First-principles data

Ba3Pd4Si4 in Immm
functional: r²SCAN
interband contribution to ε2 at 0.5 eV: 37
interband contribution to ε2 at 0.75 eV: 30
interband contribution to ε2 at 1 eV: 43
interband contribution to ε2 at 1.25 eV: 24
interband contribution to ε2 at 1.5 eV: 16
interband contribution to ε2 at 2 eV: 9.5

Li2O6OsTi in R3
functional: r²SCAN
avg. Bader charge (Li): 0.91 e
avg. Bader charge (Ti): 2.34 e
avg. Bader charge (Os): 2.62 e
avg. Bader charge (O): -1.13 e

tetragonal inverse spinel Mg2O4Sn
functional: r²SCAN
frequency of the strongest Raman-active phonon: 668 cm^-1
percentage of the total Raman spectral area in the strongest line: 43
Raman scattering efficiency S of the strongest mode: 72 ×10⁻⁹ per cm per sr
sum of the scattering efficiencies of all Raman lines: 170 ×10⁻⁹ per cm per sr
average electronic dielectric constant: 3.25

GeTe3W in P312
functional: r2SCAN+rVV10
density: 7.84 g/cc
signed distance to the hull of all other phases (positive above): 37 meV atom⁻¹
E_coh: 4.05 eV/atom

MoNb5Ti2 in I4/mmm, Ta_Nb (14-fold site), 1-in-20 replacement
functional: r²SCAN
unit-cell edge length a: 4.615 Å
lattice parameter c: 13.09 Å
average bond length at the dopant site (14 nearest neighbors): 3.016 Å
change in average atomic volume: 0.019 %

As2O2Se2Sr2Te in C2/m
functional: AK13
orientationally averaged effective hole mass (harmonic average): 0.316 m_0

BaCuO6Si2 in I4/mmm
functional: HSE
calculated energy gap: 4.30 eV

Y4Ag3In in R-3m
functional: r²SCAN
L* (CIELAB colour): 71
a* (CIELAB colour): 3
CIE b*: 5
CIELAB chroma C*: 6

Au2ZnSb in C2/m
functional: r²SCAN
electric field gradient Vzz at Zn: -6.45 ×10²¹ V/m²
η of the EFG at Zn: 0.46
magnitude of the Zn quadrupole coupling constant: 19.0 MHz
highest Zn NQR frequency: 5.50 MHz
electric field gradient Vzz at Sb: -9.84 ×10²¹ V/m²
η of the EFG at Sb: 0.48

Na4Cr3VO8 in R-3m
functional: r2SCAN+U shifted to the HSE06 gap
ordinary index no at 589 nm (E ⊥ c): 2.06
nc(589 nm): 1.88

Cd2SeS in P3m1, (11-20) surface, ending in Cd2SeS over Cd2SeS
functional: r2SCAN+rVV10
E_surf: 0.47 J/m2

AgLa2P3Pd4 in P-4m2
functional: r²SCAN
heat of formation: -0.93 eV/atom

O5SiSr3 in I4/mcm
functional: r²SCAN
G-modulus: 57 GPa
elastic modulus: 142 GPa

Fe3Rh4In in P4/mmm
functional: r2SCAN+DMFT at 600 K with a fixed double counting, paramagnetic
paramagnetic DMFT band gap: 0.0 eV
maximum DMFT instantaneous local moment √⟨m_z²⟩: 3.06 μ_B
maximum persistent local magnetic moment along one axis in the paramagnetic state (DMFT): 2.90 μ_B

MnIr2O5 in Pmn21
functional: r2SCAN+U
density: 10.05 g/cc
signed distance to the hull of all other phases (positive above): 67 meV atom⁻¹
D(EF): 0.35 per eV per atom

Ca3In2Ni7 in R-3m
functional: r²SCAN
ε1 at 633 nm: -6.3
imaginary part of the dielectric constant at a wavelength of 633 nm: 14